Simulation summary

We ran r²SCAN with HSE06 band edges on oxygen substituting for nitrogen in BeGeN$_2$ (Pna2$_1$, No. 33) (site 4a at 0.07 0.12 0.37) and found that its emission FWHM at room temperature for hole capture in charge state -1 is 0.72 eV.